Computed values

## ordered K0.25Na0.75I in Pm-3m, S substitutional on I (next to 6 Na), 1 in 16
r²SCAN results
remark: doubtful: the run may have ended in a false, metastable or unconverged electronic or spin state
calculated gap between filled and empty levels: 0.000 eV